First-principles data

r2SCAN+SOC run on NiPt2Cu in P4/mmm finished: magnetic anisotropy constant = -1.54 MJ/m³, magnetic anisotropy energy = -0.51 meV per magnetic atom, spin magnetisation = 0.28 T
r2SCAN+SOC run on tetragonal Co1 Ni9 Zr2 in P4/mmm finished: magnetic anisotropy constant = 0.46 MJ/m³, magnetic anisotropy energy = 0.21 meV per magnetic atom, magnetic anisotropy field = 3.4 T, magnetic hardness parameter = 2.21, bound on the energy product = 24 kJ/m³, spin magnetisation = 0.35 T